According to r2SCAN+rVV10, KPt2S3 in R-3m has a magnetic moment of 0.00 μB per formula unit.

According to r2SCAN meta-GGA, Ni₂GeSi in Pmn2₁, no. 31 has a magnetic moment of 0.00 μB per formula unit.

According to r2SCAN meta-GGA, AgCo₄Ta₃ in P3m1, no. 156 (remark: another spin order may be lower) has a magnetic moment of 6.32 μB per formula unit.

At the r2SCAN meta-GGA level, Pt2Sn in I4/mmm shows a magnetic moment of 0.00 μB per formula unit.

According to DFT (PBEsol), LaYCo4Au4As4 in Pm (remark: another spin order may be lower) has a magnetic moment of 1.18 μB per formula unit.

At the revTPSS level, tetragonal FeTe in P4/nmm, no. 129 (remark: other calculations of this phase find no net moment) shows a magnetic moment of 2.02 μB per formula unit.

At the HSEsol level, defect chalcopyrite CdGa2Se4 in I-4 shows a magnetic moment of 0.00 μB per formula unit.

According to r2SCAN meta-GGA, Ga₂Rh₄La₃Si₂ in Immm, no. 71 has a magnetic moment of 0.33 μB per formula unit.

According to DFT (PBEsol), ScTiBr₆ in R3̄, no. 148 (remark: another spin order may be lower) has a magnetic moment of 1.00 μB per formula unit.

According to r2SCAN meta-GGA, TiRuIrIn in P42/mmc has a magnetic moment of 0.00 μB per formula unit.

At the HSE06 hybrid DFT level, Mn2MoF7 in C2221 shows a magnetic moment of 0.00 μB per formula unit.

According to r2SCAN+rVV10, ZnCd₃Ge₂Te₄Se₂ in R3m, no. 160 has a magnetic moment of 0.00 μB per formula unit.

At the r2SCAN meta-GGA level, Cd₂GeSiP₄ in I4̄, no. 82 shows a magnetic moment of 0.00 μB per formula unit.

According to r2SCAN meta-GGA, Co₃Li₃TeO₈ in C2/m, no. 12 (remark: another spin order may be lower) has a magnetic moment of 2.00 μB per formula unit.

At the r2SCAN+rVV10 level, MoV₂Se₆ in P3̄m1, no. 164 (remark: the magnetic order is undecided) shows a magnetic moment of 0.00 μB per formula unit.

According to r2SCAN meta-GGA, Re₂CoBa₄O₁₂ in R3̄m, no. 166 (remark: the magnetic order is undecided) has a magnetic moment of 3.00 μB per formula unit.

According to r2SCAN meta-GGA, PuPdGa in P63/mmc has a magnetic moment of 0.00 μB per formula unit.

At the r2SCAN meta-GGA level, Ba2ScSbO6 in Fm-3m shows a magnetic moment of 0.00 μB per formula unit.

At the r2SCAN+D4 level, BiCl₃ in Pnma, no. 62 shows a magnetic moment of 0.00 μB per formula unit.

According to r2SCAN meta-GGA, NbTi₄N₄ in I4/m, no. 87 has a magnetic moment of 0.00 μB per formula unit.

According to r2SCAN+D4, ZrTe3 in P21/m has a magnetic moment of 0.00 μB per formula unit.

According to r2SCAN meta-GGA, MnCu₃BaN₃ in P6̄m2, no. 187 has a magnetic moment of 0.00 μB per formula unit.

At the r2SCAN+U level, CrLi₂Cl₃F in C2/m, no. 12 (remark: the magnetic order is undecided) shows a magnetic moment of 4.00 μB per formula unit.

At the DFT (PBEsol) level, WNiFe₂ in P4/mmm, no. 123 shows a magnetic moment of 1.64 μB per formula unit.